Crystal & Symmetry & Case & Functional & Remark & Result \\
\hline
cubic Xe(110)/orthorhombic ScAlN$_{2}$(110) [wurtzite (10-10)] & - & - & r²SCAN+rVV10 & - & ideal work of separation (W$_{sep}$) 0.208 J/m^2; shortest nearest-neighbor distance across the interface 3.34 Å; interfacial dipole -0.395 eV \\
orthorhombic MnFePd$_{4}$ & Cmmm & - & DFT-r2SCAN & - & density of states at the Fermi level 0.48 per eV per atom \\
hexagonal barium iodide & - & at 300 K & r²SCAN+rVV10 & - & κ$_{L}$ along a 0.37 W m-1 K-1; lattice thermal conductivity κ$_{l}$ in the b direction 0.37 W m-1 K-1; κ$_{L}$,c 0.47 W m-1 K-1 \\
monoclinic Sr$_{2}$Ag$_{2}$Al$_{3}$ & C2/m & - & DFT-r2SCAN & - & volume per atom 24.1 Å³/atom \\
SrSb2F12 & P-1 & holes & r²SCAN with spin–orbit coupling & The holes are so heavy that they may hop rather than move in bands, which the calculation assumes & 600 K Seebeck coefficient when doped to 1e+18 carriers per cubic centimeter 885 uV/K; 600 K Seebeck coefficient when doped to 1e+19 carriers per cubic centimeter 686 uV/K; 600 K Seebeck coefficient when doped to 1e+20 carriers per cubic centimeter 488 uV/K; 600 K Seebeck coefficient when doped to 1e+21 carriers per cubic centimeter 291 uV/K \\
C8H12MgN2O8 & P21/c & - & r²SCAN+rVV10 & - & single-crystal elastic constant C46 4.1 GPa \\
tetragonal CaLaYHfCON$_{2}$ & P4/nmm & - & DFT-r2SCAN & - & modulus of rigidity (G) 91 GPa; E 225 GPa \\
rhombohedral Y$_{8}$C$_{3}$OS$_{4}$ & R$\bar{3}$m & - & DFT-r2SCAN & - & reflectance at a wavelength of 450 nm 27 %; reflectance at a wavelength of 550 nm 27 %; reflectance at a wavelength of 633 nm 25 %; reflectance at a wavelength of 650 nm 24 % \\
monoclinic Ti(SeO$_{3}$)$_{2}$ & P2$_{1}$/c & - & DFT-r2SCAN & - & compression modulus 48 GPa \\
AgGaSO & Pc & P1 order with 50% unlike pairs & SevenNet-0 (machine-learned potential) & - & volume per atom 17.7 Å³/atom \\
triclinic Cu$_{3}$ZnW$_{4}$O$_{16}$ & P1 & - & DFT-HSE06 & - & largest sphere-integrated Cu moment magnitude 0.78 μB \\
Ti2Fe2RuIrAl2 & P-4m2 & - & DFT-r2SCAN & - & Ru NQCC (absolute value) 32.9 MHz; Ru NQR frequency ν$_{NQR}$ (highest line) 9.78 MHz; V$_{zz}$(Al) -0.23 ×10²¹ V/m²; Al NQCC (absolute value) 0.818 MHz; Al NQR frequency ν$_{NQR}$ (highest line) 0.243 MHz \\
tetragonal YSi$_{2}$NbO$_{8}$ & I$\bar{4}$m2 & - & PET-OMat-S (machine-learned potential) & - & compression modulus 192 GPa \\
tetragonal HfRh$_{4}$Zn$_{2}$Al & P4/mmm & - & DFT-r2SCAN & - & bulk resistivity at room temperature 7.7 μΩ-cm \\
monoclinic AuRhGe$_{2}$S$_{6}$ & P2$_{1}$/c & - & r²SCAN+rVV10 & - & volume per atom 20.3 Å³/atom \\
orthorhombic YSc$_{5}$Ni$_{2}$ & Cmcm & - & DFT-r2SCAN & - & density of states at the Fermi level 0.95 per eV per atom \\